At the HSE06 with spin–orbit coupling level, K2NaInAs2 (Ibam) shows an undoped a-axis Seebeck coefficient at 900 K of -569 uV/K, an intrinsic S_bb(900 K) of -796 uV/K and a Seebeck tensor component S_cc at 900 K without doping of -621 uV/K. At the r²SCAN with HSE06 band edges level, Pt on Ta's site in B-Ta2O5 (C2/c) shows an E(0/-) - E_VBM of 1.54 eV, an E_CBM - E(0/-) of 3.15 eV, an E(-/2-) - E_VBM of 3.69 eV and an E_CBM - E(-/2-) of 1.00 eV. At the r²SCAN level, CoIn₅Sm (P4/mmm, #123) shows an absorption cross section per unit volume of a small sphere in water from 400 to 700 nm of 11 μm²/μm³ and an absorption cross section per unit volume of a small sphere in water from 700 to 1350 nm of 4.7 μm²/μm³. At the r²SCAN+rVV10 level, DyH₆O₆P₃ (C2/m, #12) shows a m_e* of 1.60 m_e. According to r²SCAN+rVV10, a cubic LaCd (110)/cubic BaZrO₃ (100) junction, coincidence cell 2 has a d_min (film–substrate) of 2.58 Å and an interface dipole potential step ΔV of 1.33 eV. At the r²SCAN+rVV10 level, the (0001) surface plane of GeInTe₂ (R3̄m, #166) (terminated by half a plane of Ge over Te) shows a mean in-plane tensile surface stress of 0.3 N/m. According to r²SCAN with the coupling to phonons, HfNTi (Pmn2₁, #31) has a r2SCAN Sommerfeld coefficient of 4.61 mJ/(mol K²). According to r²SCAN, GeO₃Zr (R3m, #160) has a direction-averaged hole mass m_h (harmonic mean) of 1.552 m_e. According to r²SCAN with spin–orbit coupling, n-type carriers in Ag₂BeSe₄Si (I4̄, #82) has a maximum PF/τ at room temperature of 1.8 ×10¹⁰ W/(m K² s), a maximum PF/τ at 600 K of 7.9 ×10¹⁰ W/(m K² s) and a maximum PF/τ at 900 K of 18 ×10¹⁰ W/(m K² s). According to HSE06+D3(BJ), a Gd_Hf center in 1T-hafnium disulfide (P3̄m1, #164) (1 in 9) has a calculated largest energy gap near the Fermi level of 1.370 eV and a calculated electronic gap between occupied and empty levels of 0.000 eV. As measured, undoped HfS2 (P-3m1) has a band gap of 1.96 eV (indirect). According to HSE06, bismuth(III) carbonate (R3̄c, #167) has a heat of formation of -1.28 eV atom⁻¹. At the HSE06 level, gamma-silicon nitride (Fd3̄m, #227) (+1.5% uniaxial strain along [111]) shows a calculated VBM–CBM gap of 4.64 eV. As measured, unstrained Si3N4 (γ, spinel, Fd-3m) has a band gap of 5.05 eV (direct).